Computed values

According to r2SCAN, NbPO5 (P4_2, #77) has a net moment of 0.00 μB/atom.